According to r2SCAN meta-GGA, tetragonal Pd13Ni3Te2 (#123) has a unit-cell volume (18 atoms) of 287.3 Å³.
At the r2SCAN meta-GGA level, TaNbO4 (I41) shows a unit-cell volume of 561.1 Å³, a number of formula units Z of 8 and a volume per atom of 11.69 Å³.